Computed values

Crystal  Space group  Theory  Remark  CBM effective mass [m0]
lanthanum gadolinium hafnium oxide LaGdHf₂O₇  Imma  DFT-r2SCAN  -  11.00
PbSi₄O₉  P-6c2  DFT-r2SCAN  -  0.95
neodymium cobalt aluminum sulfide Nd₃CoAlS₇  P6₃  DFT-r2SCAN  -  10.00
barium hydride iodide  P4/nmm  r2SCAN+rVV10  -  0.48
thallium beryllium chromium telluride TlBeCrTe₃  P2₁/m  r2SCAN+rVV10  -  2.30
aluminum tin telluride AlSnTe₃  P-31m  r2SCAN+rVV10  doubtful  0.11
Ba2AlOsO6  Fm-3m  DFT-r2SCAN  -  1.10
Na₂Si₃O₇·H₂O  P2₁/c  DFT-r2SCAN  -  0.52